r2SCAN+rVV10 predicts that rhombohedral Li4Np3Se8 (lithium neptunium selenide) in R-3m has an energy separation to the next valence band of the same spin of 0.02 eV.
DFT (r2SCAN) gives monoclinic Sr11Os4O24 (strontium osmium oxide) in C2/c an energy separation to the next valence band of the same spin of 0.00 eV.
r2SCAN+U+rVV10 gives monoclinic CsScCrCl6 (cesium scandium chromium chloride) in C2 an energy separation to the next valence band of the same spin of 0.96 eV and an absolute energy difference between the majority- and minority-spin VBMs of 2.46 eV.
DFT (r2SCAN) gives orthorhombic Ba3 Gd3 Na1 O20 Si6 in Ama2 an energy separation to the next valence band of the same spin of 0.01 eV.
DFT (r2SCAN) gives tetragonal Bi2 Eu1 I1 O4 in P4/mmm an energy separation to the next valence band of the same spin of 0.04 eV.
DFT (r2SCAN) predicts that monoclinic K2ReO4 (potassium rhenium oxide) in C2/m has an energy separation to the next valence band of the same spin of 0.00 eV.
r2SCAN+U predicts that monoclinic La3WO7 (lanthanum tungsten oxide) in P21/m has an energy separation to the next valence band of the same spin of 1.99 eV.
DFT (r2SCAN) gives trigonal RbK2CmV2O8 in P-3m1 an energy separation to the next valence band of the same spin of 0.05 eV.
r2SCAN+U gives SrZnNi(PO4)2 in P-1 an energy separation to the next valence band of the same spin of 0.00 eV.
DFT (r2SCAN) predicts that triclinic CuCd2V2O8 (copper cadmium vanadium oxide) in P-1 has an energy separation to the next valence band of the same spin of 0.47 eV.
DFT (r2SCAN) predicts that rhombohedral RbLi6OsO6 (rubidium lithium osmium oxide) in R-3m has an energy separation to the next valence band of the same spin of 0.00 eV.
DFT (r2SCAN) predicts that double perovskite Sr2HoRuO6 has an energy separation to the next valence band of the same spin of 0.15 eV.
DFT (r2SCAN) gives triclinic Ag5Pd2F12 (silver palladium fluoride) in P-1 an energy separation to the next valence band of the same spin of 0.07 eV.
DFT (r2SCAN) predicts that triclinic Mn3S4 (manganese sulfide) in P-1 has an energy separation to the next valence band of the same spin of 0.21 eV.
DFT (r2SCAN) predicts that rhombohedral K3Tl3MnO8 (potassium thallium manganese oxide) in R-3m has an energy separation to the next valence band of the same spin of 0.03 eV.
DFT (r2SCAN) predicts that monoclinic Cu1 O8 S2 Zn1 in P21/c has an energy separation to the next valence band of the same spin of 0.04 eV.